First-principles data

UTeO₆ (P2₁/c, monoclinic) by HSE06+D3 => net moment 0.0 μB per atom
Ni₄LuSi (Cmmm, orthorhombic) by DFT (r2SCAN) => net moment 0.0 μB per atom
MoCoSr₂O₆ (C2/m, monoclinic) by PBE+U => net moment 0.0 μB per atom
Mg2TeS (Pbam) by DFT-PBE => net moment 0.0 μB per atom
AlReTh (Imm2, orthorhombic) by r2SCAN+rVV10 => net moment 0.0 μB per atom
Ba2TaSbO6 (Fm-3m) by DFT (r2SCAN) => net moment 0.0 μB per atom
BiNiO3 (R3c) by r2SCAN+U => net moment 0.0 μB per atom
UPd2Si2 (I4/mmm) by DFT-PBE => net moment 0.0 μB per atom
AlZnYSi (Pmm2, orthorhombic) by DFT (r2SCAN) => net moment 0.0 μB per atom
CdClF (P4/nmm) by hybrid DFT (HSE06) => net moment 0.0 μB per atom
Mn(HPO3)(HPO4) (P1) by r2SCAN+U => net moment 0.0 μB per atom
SnPtMnLi (F4̄3m, cubic) by DFT (r2SCAN) => net moment 1.0 μB per atom
Na3ScF6 (Fm-3m) by DFT (r2SCAN) => net moment 0.0 μB per atom
GdRh5Cd3B (P2/m) by DFT (r2SCAN) => net moment 0.0 μB per atom
FeCl₂F (Fddd, orthorhombic) by r2SCAN+U => net moment 0.0 μB per atom
Bi(C₂O₄)(OH) (Pnma, orthorhombic) by hybrid DFT (HSE06) => net moment 0.0 μB per atom